First-principles data

In the lab, CdS (zincblende, F-43m) at ambient pressure shows a band gap of 2.4 eV (300 K, direct). With DFT-HSE06, we obtain for zinc-blende cadmium monosulfide (#216) (at p = 2 GPa) a calculated smallest direct gap of 1.947 eV.